Simulation summary

Task: estimate the r2SCAN meta-GGA result for MgRhIn2 (space group Cmcm).
Answer: Vzz at the In nucleus -7.99 ×10²¹ V/m², electric field gradient asymmetry η at the indium nucleus 0.92, absolute value of the nuclear quadrupole coupling constant of indium 149 MHz and highest ν_NQR(In) 23.1 MHz